First-principles data

Cd3Te2S (P3m1, no. 156) / r2SCAN+rVV10 and r2SCAN / k²_max (thickness-shear mode) 1.0 % / maximum clamped-film piezoelectric constant e31,f 0.16 C/m2 / maximum piezoelectric energy-harvesting figure of merit (FOM) 0.3 GPa